Computed values

Calculations on Ti3VC2N2 [#160] with GFN1-xTB (tight binding) yield a unit cell volume (hexagonal axes) of 215.3 Å³ and a number of formula units Z of 3.
Calculations on LaZn2GeC [#63] with optPBE-vdW yield a volume of the conventional unit cell (Z = 4) of 363.1 Å³.
Calculations on MnRuP [#62] with r2SCAN yield a unit cell volume (12 atoms) of 161.9 Å³.
Calculations on MoRh4 [#139] with r²SCAN+rVV10 yield a unit-cell volume of 139.5 Å³, a number of formula units Z of 2 and a volume per atom of 13.95 Å³.
With MACE-MPA-0 (machine-learned potential), we obtain for Hf3Zr4Si [#25] a volume of the unit cell (Z = 1) of 172.0 Å³.
With PBEsol, we obtain for ZrTaNb2N4 [#25] a unit cell volume (8 atoms) of 85.89 Å³.
Calculations on ordered Sr0.75Ba0.25S [#221] with PBEsol yield a unit cell volume of 224.2 Å³ and a number of atoms in the cell of 8.
With r²SCAN+rVV10, we obtain for VBr4 [#10] a volume of the conventional unit cell of 137.4 Å³ and a number of formula units Z of 1.
Calculations on Ta3VPd4 [#107] with PET-OMat-S (machine-learned potential) yield a cell volume (Z = 2) of 258.4 Å³.
Calculations on Au4P2S6 [#5] with optB86b-vdW yield a conventional cell volume of 505.0 Å³ and a number of atoms in the cell of 24.
With r2SCAN, we obtain for SrPt4Ga2Al [#166] a cell volume (hexagonal axes, 24 atoms) of 437.3 Å³.
With r²SCAN0, we obtain for Ti2CS MAX phase a unit cell volume of 97.60 Å³, a number of formula units Z of 2 and a volume per atom of 12.20 Å³.
With HSE06, we obtain for Mg2ZnN2 [P3m1] a unit cell volume (5 atoms) of 56.70 Å³.
Calculations on Y4NS3 [Cmmm] with r2SCAN yield a unit cell volume (16 atoms) of 313.1 Å³.
With r²SCAN+U, we obtain for MnFe2O4 [#10] a conventional cell volume (Z = 1) of 77.70 Å³ and a volume per atom of 11.10 Å³.
With PET-OMat-S+D3(BJ) (machine-learned potential), we obtain for Cd4SSe2Te [Amm2] a unit cell volume of 467.6 Å³ and a number of formula units Z of 2.
With r2SCAN, we obtain for Mn4GaB4 [Immm] a unit cell volume (18 atoms) of 167.2 Å³ and a volume per atom of 9.290 Å³.
Calculations on MoSi [#198] with SevenNet-0 (machine-learned potential) yield a unit cell volume (Z = 4) of 117.0 Å³ and a volume per atom of 14.63 Å³.
With r²SCAN+rVV10, we obtain for BaSrZr2O6 [#187] a unit cell volume (30 atoms) of 450.3 Å³.
With r²SCAN+rVV10, we obtain for Ga2SbTe4Cl7 [P21/c] a unit-cell volume of 1727 Å³ and a number of atoms in the cell of 56.
Calculations on SrSnPbTe3 [#44] with PET-OMAD-S (machine-learned potential) yield a unit cell volume (Z = 2) of 406.1 Å³ and a volume per atom of 33.84 Å³.
With PET-OMat-S (machine-learned potential), we obtain for V4NbC4 [I4/m] a cell volume (18 atoms) of 188.3 Å³.
Calculations on Mg2HgSn [#225] with vdW-DF2 yield a cell volume V (16 atoms) of 403.5 Å³ and a volume per atom of 25.22 Å³.
With r²SCAN+rVV10, we obtain for Ge3SeS2 [Pnma] a unit cell volume (Z = 4) of 526.8 Å³.